First-principles data

When Pu2RuPt3Si4 in P-4m2 is calculated with DFT-r2SCAN, the average partial charge on plutonium by Bader partitioning is 1.54 e, the average partial charge on ruthenium by Bader partitioning is -0.73 e, the average partial charge on platinum by Bader partitioning is -1.92 e and the average partial charge on silicon by Bader partitioning is 0.86 e.
We ran DFT-r2SCAN on Al(TeO3)F in P21/c (at 300 K) and found that its heat-carrier mean free path (median) is 55 nm, its median group velocity of heat-carrying phonons is 2.9 km/s and its κ-weighted median phonon relaxation time is 17 ps.
When V4Mn5Si in P4/mmm is calculated with DFT-r2SCAN, the PDOS(EF) of vanadium 3d orbitals per eV per atom of V is 0.30, the PDOS(EF) of manganese 3d orbitals per eV per atom of Mn is 0.32 and the PDOS(EF) of silicon 3p orbitals per eV per atom of Si is 0.18.
When In2GeF6 in P-3m1 is calculated with r²SCAN shifted to the HSE06 gap, the static index of refraction (electronic only) is 1.81, the ion-clamped dielectric constant is 3.27, the index of refraction at 589 nm is 1.86, the Δn (long-wavelength limit) is 0.028, the double refraction for 589 nm light is 0.033 and the Abbe no. is 20.
When the (001) surface plane of Ba2InGa4Al3 in P-4m2 (outermost layer a half-occupied layer of Ba, subsurface Ga) is calculated with DFT-r2SCAN, the workfunction is 2.45 eV.
We ran DFT-PBEsol on GaAl4As4Sb in I-4m2 (remark: doubtful) and found that its static dielectric constant is 13.0.
When the (100) surface plane of Sc2RuZn4 in P4/nmm (10.0 Å film) is calculated with DFT-PBEsol, the surface energy is 1.66 J/m^2.
We ran r²SCAN with HSE06 band edges on Pm incorporated on the Sc sublattice in xenotime-type scandium orthoarsenate (in the growth that favours it most) (remark: further charges may be stable) and found that its ΔEf(q = 0) with the Fermi energy at the VBM is 0.78 eV.
We ran DFT-r2SCAN on CaMg4Zn2 in R-3m and found that its average volume per atom is 22.3 Å³ per atom.
We ran DFT-r2SCAN on LaCoIrGe2 in I-4m2 and found that its formation energy is -0.68 eV atom⁻¹.
When Ta3SBr6Cl in P3m1 is calculated with r²SCAN+rVV10, the effective mass of electrons is 2.80 mₑ.
When Sr7Ag2Au2 in Imm2 is calculated with DFT-r2SCAN, the incompressibility is 24 GPa.
We ran r²SCAN+U on Cs3Li2PuBr8 in P-3m1 and found that its magnetic moment at the Pu site is 4.79 μB.
We ran r²SCAN, against HSE06's band edges on the Ni interstitial in GeO (germanous oxide) in P212121 and found that its donor level below the CBM is 1.14 eV and its distance of the deepest charge transition level from the closer band edge is 0.50 eV.
When RbCuO2 in Cmcm is calculated with HSE06, on the structure from r²SCAN, of the electrons alone, at long wavelengths, the n_HSE06 is 1.853 and the optical birefringence from the HSE06 hybrid functional is 0.848.
When NiV9O15 in P-1 is calculated with r²SCAN+U, the C24 is 3.3 GPa, the C25 is 1.4 GPa, the C26 is -4.9 GPa, the C34 is -1.1 GPa, the C35 is 1.8 GPa and the C36 is 7.6 GPa.
We ran r²SCAN with HSE06 band edges on Co incorporated on the Al sublattice in Sr3Al2P4 in C2/c (in the growth that favours it most) and found that its ΔEf(q = -3) with the Fermi energy at the VBM is 6.21 eV.
In experiments on UIr3 (Pm-3m), the Debye temperature is 293 K (AuCu3 type, polycrystal, calorimetric, low-temperature specific heat). We ran DFT-r2SCAN on UIr3 in Pm-3m (remark: metallic, and in good metals electrons carry most of the heat) and found that its Pugh's ratio B/G is 2.04, its P-wave velocity VP is 4.68 km/s, its transverse sound velocity is 2.55 km/s, its average sound speed v_avg is 2.84 km/s, its characteristic Debye temperature Θ is 334 K and its minimum lattice thermal conductivity is 0.84 W m-1 K-1.
We ran DFT-r2SCAN on Ag2CuF6 in P21/c (at 300 K) and found that its phonon frequency below which 50% of the heat is carried for a grain size of 100 nm is 54 cm-1 and its phonon frequency below which 90% of the heat is carried for a grain size of 100 nm is 212 cm-1.
When La11Au12AlBi16 in P1 is calculated with HSEsol, the calculated energy gap is 0.20 eV.
When Sr3ZrSi2O9 in P21/c is calculated with DFT-r2SCAN, the me* at 5° from [101] is 1.4 mₑ, the me* at 26° from [10−1] is 2.4 mₑ and the me* along b is 2.6 mₑ.
We ran DFT (LDA) on the (110) surface plane of TiNi4Al5 in P4/mmm (8.0 Å film) and found that its workfunction is 4.64 eV.
When CB electrons in BaGeS2 in P21/c is calculated with r²SCAN+SOC, the S (600 K, doping 1e+18 cm⁻³) is -655 uV/K, the S (600 K, doping 1e+19 cm⁻³) is -457 uV/K, the S (600 K, doping 1e+20 cm⁻³) is -266 uV/K and the S (600 K, doping 1e+21 cm⁻³) is -110 uV/K.
When HfZrAuN in Cmcm is calculated with DFT-r2SCAN, the zz component of the Zr electric-field-gradient tensor in its principal axis system is -4.24 ×10²¹ V/m² and the EFG asymmetry (Zr) is 0.72.